DFT results

Task: estimate the r2SCAN+rVV10 result for amorphous Si0.91Ba0.09Ox (remark: a learned potential made the glass).
Answer: density 2.620 g/cm3, Young's modulus 61.436 GPa, mean cation coordination number 4.250, average bond distance 1.797 Å and E_form -3.000 eV per atom

Q: What does HSE12 give for an iodine-on-tellurium substitution (site 3 of 4) in orthorhombic TiMo3Te8 in No. 25 (1/16 substitution)?
A: The electronic density of states near the Fermi level (within about 0.4 eV) is 0.149 states/eV per atom.

Task: estimate the HSE06 result for hambergite (Be2(BO3)(OH)).
Answer: calculated electronic band gap 7.77 eV

Task: estimate the r2SCAN result for the (120) surface of MgZn4Se5 in I-4.
Answer: surface ionisation energy 6.07 eV